First-principles data

BaN (space group C2/m) by r2SCAN meta-GGA -> unit-cell volume 246.5 Å³, number of atoms in the cell 8, volume per atom 30.81 Å³
NaAu2F7 (space group C2/c) by r2SCAN meta-GGA -> unit-cell volume 616.4 Å³, number of formula units Z 4, volume per atom 15.41 Å³
Sr3InO (space group Pm-3m) by SevenNet-l3i5 (machine-learned potential) -> unit-cell volume 144.3 Å³, number of formula units Z 1
CH4N2Se (space group P4/nmm) by rev-vdW-DF2 -> unit-cell volume 191.7 Å³, number of atoms in the cell 16, volume per atom 11.98 Å³
Mg3Cu5O8 (space group Pm) by DFT (PBEsol) -> unit-cell volume 185.1 Å³, number of atoms in the cell 16
TaW3Mo4 (space group Immm) by r2SCAN meta-GGA -> unit-cell volume (Z = 2) 256.0 Å³
Hf3ZrN2 (space group C2/m) by r2SCAN meta-GGA -> unit-cell volume 377.5 Å³, number of formula units Z 4
SrCa (space group P4/mmm) by PET-OMAD-S+D3(BJ) (machine-learned potential) -> unit-cell volume 86.04 Å³, number of atoms in the cell 2
GaSb (space group P4_2/mnm) by DFT (PBEsol) -> unit-cell volume 241.8 Å³, number of atoms in the cell 8
CoVO3F (space group P2_1/m) by r²SCAN+U -> unit-cell volume 146.9 Å³, number of formula units Z 2
cubic spinel Ge3N4 by DFT (PBE) -> unit-cell volume (Z = 8) 574.6 Å³
La2TaNb3Ru4 (space group C222) by PET-OMat-S (machine-learned potential) -> unit-cell volume (20 atoms) 423.8 Å³, volume per atom 21.19 Å³
GeSi2C2Sn (space group P3m1) by PET-MAD-S 1.6 (machine-learned potential) -> unit-cell volume (6 atoms) 92.93 Å³
TlBi2NiO6 (space group R3) by r²SCAN+U -> unit-cell volume (hexagonal axes, Z = 3) 416.7 Å³
Fe7Pt2Ni5 (space group P4/mmm) by PET-OMat-S (machine-learned potential) -> unit-cell volume (Z = 1) 169.1 Å³
Tl2CuPS4 (space group C222) by rev-vdW-DF2 -> unit-cell volume 348.8 Å³, number of formula units Z 2
Pb2ZrNbO6 (space group R3m) by SevenNet-l3i5 (machine-learned potential) -> unit-cell volume (hexagonal axes, 30 atoms) 438.1 Å³, volume per atom 14.60 Å³
K2TiTeO6 (space group Fm-3m) by DFT (PBEsol) -> unit-cell volume 478.1 Å³, number of atoms in the cell 40
Zr6SnO2F22 (space group P6_3mc) by r2SCAN meta-GGA -> unit-cell volume (62 atoms) 737.8 Å³
Co2NiRh (space group I4/mmm) by r2SCAN meta-GGA -> unit-cell volume (8 atoms) 94.00 Å³
Mg6CoNiAu4 (space group I4/mmm) by DFT (PBEsol) (remark: doubtful: it relaxed to a cell whose proportions differ from the given one's by over 8%) -> unit-cell volume (Z = 2) 384.0 Å³, volume per atom 16.00 Å³
W2NiPt3 (space group Pm) by r2SCAN meta-GGA -> unit-cell volume 87.12 Å³, number of atoms in the cell 6
Zr2GeTe2 (space group P-3c1) by r²SCAN+D4 -> unit-cell volume (70 atoms) 1917 Å³
NaAuSb2I8 (space group C2/m) by r2SCAN meta-GGA -> unit-cell volume (Z = 2) 995.5 Å³
cubic BaZrO3 by MS2 -> unit-cell volume (Z = 1) 74.00 Å³, volume per atom 14.80 Å³
ZnAsP (space group I2_12_12_1) by mBEEF -> unit-cell volume 242.6 Å³, number of atoms in the cell 12
Sr3Mg2Cu2As4 (space group P-3m1) by PET-OMat-S+D3(BJ) (machine-learned potential) -> unit-cell volume (Z = 1) 250.6 Å³
InGa3N2As2 (space group R3m) by HISS -> unit-cell volume (hexagonal axes) 418.9 Å³, number of formula units Z 3
SnHg2Zn2Te5 (space group R3m) by r²SCAN+D3(BJ) -> unit-cell volume (hexagonal axes, 30 atoms) 1008 Å³
h-ScN (space group P6_3/mmc) by DFT (PBEsol) -> unit-cell volume (4 atoms) 52.52 Å³
CoWO3(BO3) (space group C2/m) by r²SCAN+U -> unit-cell volume (36 atoms) 475.6 Å³, volume per atom 13.21 Å³
Y2MgF8 (space group C2/m) by r2SCAN meta-GGA -> unit-cell volume (Z = 2) 283.8 Å³